{"compound": "Ru2TaTe6", "space_group": "C2/m, #12", "method": "r2SCAN+rVV10", "magnetisation [T]": 0.020, "spin polarisation at Fermi level [%]": -2}
{"compound": "TiInTe2", "space_group": "P-3m1, #164", "method": "r2SCAN+rVV10", "magnetisation [T]": 0.084, "spin polarisation at Fermi level [%]": 47}
{"compound": "PaSrNa2F8", "space_group": "I-4m2, #119", "method": "r2SCAN meta-GGA", "magnetisation [T]": 0.067}
{"compound": "Pt9Co4Ti11", "space_group": "P2/m, #10", "method": "r2SCAN meta-GGA", "magnetisation [T]": 0.075, "spin polarisation at Fermi level [%]": 7}